PtSiCSn [R3m] was studied in r²SCAN+rVV10, where its volume of the conventional unit cell (hexagonal axes) equals 182.1 Å³ and its number of atoms in the cell equals 12. Sn3SeTe2 [#164] was studied in MACE-MPA-0 (machine-learned potential), where its volume of the conventional unit cell (Z = 1) equals 185.4 Å³ and its volume per atom equals 30.91 Å³. Within HSE, LaScO2S [#63] is found to have a volume of the conventional unit cell of 344.4 Å³ and a number of atoms in the cell of 20. Within r²SCAN, Mg2HgCdZn2As4 [#110] is found to have a volume of the conventional unit cell (160 atoms) of 3720 Å³. Within HSE06+D3, B31AsN32 [#44] is found to have a volume of the conventional unit cell (Z = 2) of 1151 Å³. TaGe [#216] was studied in PET-OMAD-S (machine-learned potential), where its volume of the conventional unit cell equals 192.5 Å³ and its number of formula units Z equals 4. Within r²SCAN+rVV10, Fr2NaLuI6 [#225] is found to have a volume of the conventional unit cell (Z = 4) of 1749 Å³. Within PET-MAD-S 1.6 (machine-learned potential), Sc2AlN3 [#12] is found to have a volume of the conventional unit cell of 248.6 Å³ and a number of formula units Z of 4. Within r²SCAN+rVV10, Ti2SiO6 [I-4] is found to have a volume of the conventional unit cell (Z = 14) of 1601 Å³. AgGaTe2 [I-42d] was studied in GGA-PBEsol, where its volume of the conventional unit cell (Z = 4) equals 476.4 Å³ and its volume per atom equals 29.78 Å³. Within SevenNet-l3i5 (machine-learned potential), Sr2Ni5Cd5 [#187] is found to have a volume of the conventional unit cell of 240.4 Å³ and a number of formula units Z of 1. Within r²SCAN+U, CuGaTeO6 [P42nm] is found to have a volume of the conventional unit cell (Z = 2) of 185.9 Å³ and a volume per atom of 10.33 Å³. KInF3 [#148] was studied in SevenNet-l3i5 (machine-learned potential), where its volume of the conventional unit cell (hexagonal axes, 30 atoms) equals 584.2 Å³. Within r²SCAN, CsCl-type RuSi [Pm-3m] is found to have a volume of the conventional unit cell of 24.70 Å³ and a number of formula units Z of 1. Ba4SrFeOs2O12 [#12] was studied in r²SCAN+U, where its volume of the conventional unit cell (40 atoms) equals 615.6 Å³. Within r²SCAN, silicon dioxide [#9] is found to have a volume of the conventional unit cell (Z = 8) of 361.3 Å³.